[r2SCAN+rVV10 shifted to the HSE06 gap] Tl5PS4Cl2 (Amm2): calculated absorption threshold measured from the band-gap energy = 0.49 eV, direct absorption onset at α = 10 μm⁻¹ = 3.16 eV, absorption coefficient at 589 nm from direct transitions = 0.00 per μm, maximum theoretical PV efficiency for a 0.5-micrometer-thick absorber (direct absorption only) = 12.2 %
[PBEsol+DMFT] Co2FeSn (P4/mmm, #123), biaxially strained by +1.6% in the (001) plane, cell otherwise fixed: largest long-lived d-shell local moment in the paramagnetic state = 2.593 Bohr magnetons, maximum instantaneous local moment of a d shell = 2.773 Bohr magnetons
[r²SCAN] clinopyroxene-type lithium metavanadate: m*_DOS (electrons) = 8.5 m₀, conduction-band effective DOS at room temperature = 6.2e+20 cm⁻³, energy separation to the next conduction band = 0.03 eV, m_h* = 6.1 m₀, effective hole mass for density of states calculations = 10 m₀, 300 K effective density of valence-band states N_V = 8e+20 cm⁻³
[MACE-MPA-0 (machine-learned potential)] MnPd8 (I4/mmm): cell volume per atom = 15.4 Å³ per atom
[r²SCAN] HfNb2 (Cmmm, #65): min. optical phonon freq. at Γ (imag. as negative) = 77.57 1/cm
[r2SCAN + spin-orbit coupling] trigonal terbium trihydride, electron transport (remark: The undoped crystal's own electrons and holes change the coefficient by 10 μV/K or more up to 10¹⁹ per cm³ at 300 K, up to 10¹⁹ at 600 K and up to 10²⁰ at 900 K, and the second set's often at heavier doping and lower temperature too. Those values, of which some even have their sign reversed, hang on the gap, and on giving electrons and holes the same relaxation time. r2SCAN can close a real gap. In the DFT code and without spin-orbit coupling, HSE06 gives these bands a gap of 0.27 eV): thermoelectric power (TEP) at 900 K with doping of 1e+18 per cubic centimetre = 12 μV K⁻¹, thermoelectric power (TEP) at 900 K with doping of 1e+19 per cubic centimetre = -17 μV K⁻¹, thermoelectric power (TEP) at 900 K with doping of 1e+20 per cubic centimetre = -124 μV K⁻¹
[r2SCAN+rVV10] CeRb2S4Y (P2/m, #10): CBM effective mass = 0.77 m₀
[r2SCAN+rVV10 with HSE06 band edges] MgAl2S4/antimonene vdW heterojunction (remark: this method failed a lab check: barrier for holes): E_v(bottom layer) - E_v(top layer) = 1.12 eV
[r2SCAN+rVV10] HfO2-ZrO2 glass (molar ratio 85:15) (remark: a learned potential made the glass): optical dielectric constant = 4.53, ε(0) = 22.7
[PBEsol] Ta2Au3 (P4/nmm): cell volume per atom = 17.1 Å³ per atom
[r²SCAN] ZrPtAl (Pnma): principal EFG component V_zz at the Zr site = 4.91 ×10²¹ V/m², zirconium electric field gradient (EFG) asymmetry parameter = 0.35, absolute value of the nuclear quadrupole coupling constant of zirconium = 20.9 MHz, Zr NQR frequency ν_NQR (highest line) = 6.13 MHz, principal EFG component V_zz at the Al site = 1.22 ×10²¹ V/m², aluminum electric field gradient (EFG) asymmetry parameter = 0.44
[r²SCAN] GaHf2Nb (P4/mmm, #123): ħω_p (intraband, unscreened) = 4.82 eV, smallest principal Drude plasma energy ħω_p = 3.18 eV, lowest plasmon energy ħω_pl = 18.05 eV, solar absorptance of an opaque sample = 43 %, visible light transmittance of a 10 nm film = 25 %, width of the photon-energy range with hyperbolic dispersion = 0.00 eV
[PBEsol] OSc6Zn2 (Fm-3m, #225) (remark: without LO-TO splitting): highest Γ-point phonon frequency = 456 1/cm
[SevenNet-l3i5 (machine-learned potential)] IrNb5 (Cmmm, #65), at the lattice parameters of V5Ir (remark: without LO-TO splitting): highest Γ-point phonon frequency = 315 1/cm
[r²SCAN] Pb3SiZr5 (P6_3/mcm, #193): absorption cross section per unit volume of a small sphere in water from 400 to 700 nm = 13 μm²/μm³, absorption cross section per unit volume of a small sphere in water from 700 to 1350 nm = 4.6 μm²/μm³
[r2SCAN with hybrid band edges] amorphous Y0.6Al0.4O1.5 on GaN (remark: a learned potential made the glass; this method failed a lab check: barrier for electrons): electron tunneling barrier = 1.86 eV
[r²SCAN] AlC2Zr4 (Cmcm, #63): ħω_p = 3.4 eV, ⟨v_F²⟩^(1/2) = 0.41 ×10⁶ m/s, Fermi-level density of states g(E_F) summed over spin = 0.44 per eV per atom, electron–phonon mass-enhancement parameter λ = 0.36, transport electron-phonon coupling constant = 0.41, phonon energy at which the cumulative transport electron-phonon coupling reaches half its total = 22 meV
[r²SCAN] Pd14GaGe (Amm2): mean Bader effective charge Q_B of Pd = -0.09 e, mean Bader effective charge Q_B of Ga = 0.73 e, mean Bader effective charge Q_B of Ge = 0.54 e
[HSE06] Ca2GaIn2O8Sc (Pmc2_1, #26): cell volume per atom = 11.8 Å³ per atom
[r²SCAN] Hg3BeTe4 (R3m) (remark: doubtful: the gap is so narrow that the bands may be crossed or inverted): calculated direct gap E_g,dir = 0.027 eV
[r2SCAN+U] Ge3Li2MnO8 (R-3m, #166): 2p orbital population per O atom (occupied states) = 5.1, VBM-referenced center of mass of the occupied O 2p partial DOS = -4.38 eV
[r2SCAN+rVV10 and r2SCAN] PS3F (Pc): maximum e_33 over all directions = 0.18 C m⁻², hydrostatic piezoelectric strain coefficient (magnitude) = 8.6 pC/N, square of the maximum thickness-mode electromechanical coupling factor = 3.6 %, square of the largest thickness-shear coupling factor k = 5.2 %, thin-film piezo coefficient e31f (max.) = 0.14 C m⁻², energy harvesting figure of merit in the optimum orientation = 0.51 GPa
[HSE06] InS (Fm-3m), at 1.5 GPa: N(E) within ~0.2 eV of E_F = 0.413 states/eV per atom, average Fermi velocity = 9.038 10⁵ m/s
[HSE06 + spin-orbit coupling] 1T-platinum diselenide (P-3m1, #164), electron transport: largest ratio of power factor to scattering time at room temperature = 48 ×10¹⁰ W/(m K² s), largest ratio of power factor to scattering time at 600 K = 120 ×10¹⁰ W/(m K² s), largest ratio of power factor to scattering time at 900 K = 190 ×10¹⁰ W/(m K² s)